{"compound": "C₈H₅CrNO₃", "space_group": "P2₁/c, monoclinic", "method": "r²SCAN+rVV10", "c-axis electron effective mass [m_0]": 4.5, "effective mass of electrons normal to the (100) plane [m_0]": 14, "electron mass parallel to the b-axis [m_0]": 18}